YSc2Zn2 [Cmcm] | r²SCAN | yttrium 4d density of states at the Fermi energy per eV per yttrium atom: 1.20 | scandium 3d density of states at the Fermi energy per eV per scandium atom: 1.29 | zinc 3d density of states at the Fermi energy per eV per zinc atom: 0.021